HSE06 gives trigonal Nb<sub>2</sub>Sn<sub>3</sub>S<sub>2</sub>Se<sub>8</sub> (P3m1) (remark: doubtful: it includes the strain energy of another functional's geometry) a formation energy of -0.56 eV/atom.

BEEF-vdW gives YZrAg2 (Amm2) (remark: doubtful: it includes the strain energy of another functional's geometry) a formation energy of -0.03 eV/atom.

r2SCAN predicts that MgHf3P4 (P2/c) has a formation energy of -1.23 eV/atom.

MACE-MPA-0+D3(BJ) (machine-learned potential) gives tetragonal BiSbOS<sub>2</sub> (P4/nmm) a formation energy of -0.82 eV/atom.

r2SCAN gives monoclinic Rh<sub>3</sub>Bi<sub>2</sub>Te<sub>2</sub> (P2<sub>1</sub>/c) a formation energy of -0.29 eV/atom.

r2SCAN gives Y3MnCo8 (R-3m) a formation energy of -0.10 eV/atom.

r2SCAN gives ErNi2B2 (C2/c) a formation energy of -0.62 eV/atom.

r2SCAN+U gives monoclinic Zn<sub>2</sub>FeScO<sub>5</sub> (Pm) a formation energy of -2.31 eV/atom.

r2SCAN predicts that NbNi5Pd3 (Imm2) has a formation energy of -0.12 eV/atom.

When Mo5Si3 (I4/mcm) is measured, the formation enthalpy is -74 kcal/mol (298 K). PET-MAD (a learned potential that was trained on r2SCAN), at its own relaxed structure and not DFT's gives D8m Mo<sub>5</sub>Si<sub>3</sub> a formation energy of -0.40 eV/atom.

r2SCAN predicts that AuCu3-type ScIn<sub>3</sub> (Pm-3m) has a formation energy of -0.40 eV/atom.

r2SCAN gives orthorhombic Co<sub>3</sub>Rh<sub>2</sub> (Immm) a formation energy of 0.02 eV/atom.

r2SCAN gives triclinic La<sub>12</sub>SnGe<sub>4</sub>S<sub>28</sub> (P1) a formation energy of -1.87 eV/atom.

r2SCAN+rVV10 predicts that rhombohedral Y<sub>2</sub>SiCl<sub>2</sub> (R-3m) has a formation energy of -1.86 eV/atom.

r2SCAN gives monoclinic TiRhZn<sub>2</sub> (P2<sub>1</sub>/m) a formation energy of -0.48 eV/atom.

HSE06+D3(BJ) gives hexagonal Mo<sub>3</sub>NbSe<sub>8</sub> (P-6m2) (remark: doubtful: it includes the strain energy of another functional's geometry) a formation energy of -0.78 eV/atom.